First-principles data

In2TeO6 (P321) was studied in HSE06, where its bulk modulus calculated with the HSE06 hybrid functional equals 167 GPa, its HSE06 shear modulus G equals 70 GPa and its HSE06 Young's modulus equals 185 GPa.